r²SCAN+U run on BaFeF4 (Cmc2_1), (100) surface plane, outermost layer BaFeF4, subsurface BaFeF4 finished: E_vac − E_HOMO of the slab = 3.80 eV, isotropic surface stress f (tensile positive) = 0.6 N/m